compound & space group & theory & mean polar LO phonon energy [meV] \\
\hline
Ba$_{2}$SmInSe$_{5}$ & Cmc2$_{1}$ & r²SCAN+rVV10 and r²SCAN & 21 \\